BeVF4 [Cmcm] / r2SCAN + SOC / orbital moments (spins along a, V): -0.028 μB / orbital moments (spins along b, V): -0.028 μB
Mn5Ir [Amm2] / r2SCAN + SOC / orbital moments (spins along c, Ir): -0.009 μB
TaMnRuIr [F-43m] / r2SCAN + SOC / orbital moments (spins along a, Mn): 0.025 μB / orbital moments (spins along a, Ru): 0.014 μB / orbital moments (spins along a, Ir): 0.033 μB
TaNb2Fe [I4/mmm] / r2SCAN + SOC / orbital moments (spins along c, Fe): 0.056 μB / orbital moments (spins along a, Fe): 0.056 μB